Computed values

When the (112) surface of Ti3Tc (Immm) is calculated with r²SCAN, the work function φ is 4.40 eV.
We ran r2SCAN + spin-orbit coupling on Mn3VSe8 (R-3m) and found that its m_L(V) with spins along the c direction is -0.033 μB and its m_L(V) with spins along the a direction is -0.038 μB.
When monoclinic V2RhPd6 (C2/m, No. 12) is calculated with r²SCAN, the shortest Pd–Pd distance is 2.63 Å, the nearest-neighbour bond length d(V–Pd) is 2.66 Å and the nearest-neighbour bond length d(V–Rh) is 2.66 Å.
When orthorhombic Sr3Rh6Bi5 (Pmmn, No. 59) is calculated with r²SCAN, the electronic DOS at the Fermi energy is 0.63 per eV per atom.